Q: What does r2SCAN give for Cs2SrPbCl6 [Fm-3m]?
A: The volume of the conventional unit cell (Z = 4) is 1463 Å³.

Q: What does PET-OMat-S (machine-learned potential) give for Fe2Ir4Pt3 [C2/m] (remark: not the ground state)?
A: The unit-cell volume is 253.7 Å³ and the number of atoms in the cell is 18.